| crystal | symmetry | theory | result |
|---|---|---|---|
| Rh<sub>4</sub>Gd<sub>3</sub>As<sub>4</sub> | Pmmm, orthorhombic | r²SCAN | unit cell volume 208.1 Å³; number of formula units Z 1 |
| MnFePd6 | P4/mmm | GGA-PBEsol | cell volume V (Z = 1) 113.1 Å³ |
| W<sub>2</sub>Ta<sub>3</sub>C<sub>5</sub> | C2/m, monoclinic | r²SCAN | unit-cell volume (20 atoms) 217.8 Å³ |
| Ta5CN4 | R-3m | r²SCAN | unit cell volume (hexagonal axes, Z = 3) 322.9 Å³ |